DFT results

[r2SCAN+U+rVV10] NaMnSn2Cl8 (P2/m): magnitude of the Mn spin magnetic moment with spin-orbit coupling = 4.41 μ_B
[r2SCAN+U] CuCrSbO6 (P42nm): magnitude of the Cu spin magnetic moment with spin-orbit coupling = 1.04 μ_B, magnitude of the Cr spin magnetic moment with spin-orbit coupling = 1.69 μ_B, magnitude of the O spin magnetic moment with spin-orbit coupling = 0.16 μ_B
[r2SCAN] MnPd7Bi2As2 (I4/mmm): magnitude of the Mn spin magnetic moment with spin-orbit coupling = 4.21 μ_B, net spin magnetisation including spin-orbit coupling = 4.30 μB per formula unit
[r2SCAN+U] Ba2CoUO6 (Fm-3m): magnitude of the Co spin magnetic moment with spin-orbit coupling = 2.61 μ_B
[r2SCAN+U] K2Sr2PuO6 (C2/m): magnitude of the Pu spin magnetic moment with spin-orbit coupling = 1.96 μ_B, net spin magnetisation including spin-orbit coupling = 1.88 μB per formula unit
[r2SCAN] Gd2OsB6 (Pbam): magnitude of the Gd spin magnetic moment with spin-orbit coupling = 6.93 μ_B, net spin magnetisation including spin-orbit coupling = 13.97 μB per formula unit
[r2SCAN+rVV10] RaEuTe2 (R-3m): magnitude of the Eu spin magnetic moment with spin-orbit coupling = 6.88 μ_B, net spin magnetisation including spin-orbit coupling = 6.98 μB per formula unit
[r2SCAN] Ti3AuAl2 (Cmmm): magnitude of the Ti spin magnetic moment with spin-orbit coupling = 0.84 μ_B
[r2SCAN] V5FeIr4 (P4/mmm): magnitude of the Fe spin magnetic moment with spin-orbit coupling = 2.01 μ_B
[r2SCAN] PbCeCuSe4 (P2_1/m): magnitude of the Ce spin magnetic moment with spin-orbit coupling = 0.53 μ_B
[r2SCAN] EuPtGa (Pnma): magnitude of the Eu spin magnetic moment with spin-orbit coupling = 6.66 μ_B
[r2SCAN] LaCoIrP2 (I-4m2): magnitude of the Co spin magnetic moment with spin-orbit coupling = 0.59 μ_B